First-principles data

PBEsol+DMFT predicts that monoclinic RhMg<sub>2</sub> in C2/m has an electronic specific heat coefficient of 2.241 mJ/(mol K²).
PBEsol+DMFT predicts that orthorhombic PdPt<sub>2</sub>Ta in Pmmn (-1.6% biaxial strain in the (001) plane) has an electronic specific heat coefficient of 3.524 mJ/(mol K²).